rhombohedral Bi2GaNiO6 (#146), (0001) slab, top layer Ni, then 3 O by r2SCAN → work function 4.9 eV
tetragonal CaPt2Si2 (#129), (001) slab, top layer half a layer of Ca, then Pt by r2SCAN → work function 2.5 eV
delta-Ga3Ni5, (010) slab, top layer Ni3Ga, then Ga by r2SCAN → work function 4.6 eV
tetragonal BaPdSi3 (#107), (101) slab, top layer Si, then Pd by r2SCAN → work function 4.9 eV
monoclinic SSe3SnTa (#6), isolated sheet, 1 layer thick by LDA (remark: doubtful) → work function 5.5 eV
Ca2Al3Si4 (Cmc21), (101) surface, ending in Ca over Si by r2SCAN → work function 3.6 eV
hexagonal Co3Ti4 (#176), (0001) slab, slab thickness = 4.2 Å by PBEsol → work function 3.2 eV
orthorhombic IrSiZr (#62), (100) slab, slab thickness = 13.0 Å by r2SCAN → work function 4.8 eV
Al2Cu2Ni, thin (0001)-oriented layer, ~10 Å thick, indexed on the ordered crystal's axes, outermost Al replaced by Mn by HSE06 (remark: doubtful: the run may have ended in a false, metastable or unconverged electronic or spin state) → work function 4.1 eV
monoclinic Bi4Ga4In8O21 (#8), (010) slab by PBEsol → work function 4.2 eV
monoclinic ordered Hf0.5Ti0.5N (#12), (201) slab by r2SCAN → work function 3.2 eV
wurtzite FeN (P63mc), (11-20) surface, no spin by PBEsol → work function 4.9 eV
rhombohedral Hg, (20-25) slab by r2SCAN+rVV10 → work function 4.4 eV; vs measured: Hg (solid, R-3m): work function 4.49 eV (83 to 234 K, photoelectric threshold)
tetragonal ordered W0.75Mo0.25 (#123), (100) slab, top layer 2 W, then WMo by r2SCAN → work function 4.9 eV
monoclinic Ni3PtSi4 (#6), (001) slab, top layer half a layer of Si, then Si and Pt by r2SCAN → work function 4.7 eV
tetragonal RbS4ThTi (#129), (001) slab by r2SCAN → work function 3.0 eV
hexagonal Al9Co2Sr (#191), (11-20) slab, top layer 2 Al, then 2 Al and SrCo2Al3 by r2SCAN → work function 4.3 eV
tetragonal Mo2NbO6 (#136), (100) slab by PBEsol → work function 5.5 eV
HgIn4Te3 (Pmn21), (001) surface, ending in In over 3 In by r2SCAN+rVV10 → work function 3.9 eV
cubic Nb6SbTe (#200), (100) slab, top layer half a layer of Nb, then Nb2Te by r2SCAN → work function 3.7 eV
tetragonal BaPtSn2Zn (#129), (112) slab, top layer Pt, then Sn by r2SCAN → work function 3.7 eV
monoclinic As3Cr4 (#8), (20-1) slab, top layer Cr, then CrAs by r2SCAN → work function 3.9 eV
orthorhombic HfNi2Si2Ti (#31), (100) slab, slab thickness = 3.7 Å by r2SCAN → work function 4.4 eV
ScZr2Ni4Si4 (Immm), (100) surface, ending in ScZr2Ni4Si4 over ScZr2Ni4Si4 by r2SCAN → work function 4.3 eV
orthorhombic Mg4NiSr (#51), (001) slab, spin-unpolarized by r2SCAN → work function 2.7 eV
CaCu5-type LaNi5, (11-21) slab by r2SCAN → work function 3.7 eV; vs measured: LaNi5 (phase not stated): work function 3.47 eV (1200 to 1450 K, thermionic, at maximum emission current, thermionic emission)
Mn2CoGa (Imm2), (101) surface, ending in Co over Ga by r2SCAN → work function 3.9 eV
Co4Al3Ge (Pmmm), (010) surface, ending in Co2Al2 over Co2AlGe by r2SCAN → work function 4.7 eV
hexagonal Al2Hf6Pt (#189), (10-10) slab, top layer half a layer of Hf, then Al, Hf and Hf by r2SCAN → work function 3.9 eV
hexagonal AlSc3 (#194), (21-30) slab by r2SCAN → work function 3.3 eV
cubic GaHfIrRu (#216), (100) slab, top layer HfGa, then RuIr by r2SCAN → work function 3.8 eV
Zr5Ge3N (P63/mcm), (11-22) surface, ending in Ge over 2 Zr by r2SCAN → work function 3.6 eV